DFT results

1. Ga6 Pu1 [No. 125]: r²SCAN magnitude of the spin contribution to the plutonium magnetic moment in the presence of SOC 4.95 Bohr magnetons
2. F4 Mn3 O2 [No. 5]: HSE computed min. direct gap 1.04 eV
3. ordered InSn0.5Ge0.5S2 [No. 10]: SOGGA V/N 21 Å3/atom
4. Ca1 Pd1 [No. 62]: r²SCAN modulus of rigidity 21.8 GPa, E 57.5 GPa, Poisson ratio 0.32, volumetric mass density 5.25 g/cc, hydrostatic bulk modulus 51.9 GPa, A^U 0.78
5. P3221 SiO2(10-10) on P42/mnm SnO2(100): r²SCAN+rVV10 minimum interfacial distance 1.66 Å
6. Cu2 Pd1(001) surface [No. 139], film thickness 17.8 Å: vdW-DF-cx (remark: doubtful: it includes the strain energy of another functional's geometry) γ_surf 2.2 J/m²
7. Pd1 Pr1 Sb2(001) surface [No. 129]: r²SCAN γ_surf 0.8 J/m²
8. Na2CuV2O4F6·2H2O [No. 14]: r²SCAN and HSE06 electronic part of the relative permittivity (εel) 2.70, ionic dielectric constant 4.91, RI 1.64, birefringence magnitude 0.178, below-gap reflectance 0.059, electronic polarizability αe 18.8 Å³ per formula unit